Calculated properties

Lu<sub>6</sub>In<sub>5</sub>AlO<sub>18</sub> in Cm by r2SCANh => calculated minimum vertical gap between the valence and conduction bands 3.48 eV, calculated fundamental gap including spin–orbit effects 3.35 eV, ρ 8.23 g/cm3, energy relative to competing phases 36 meV/atom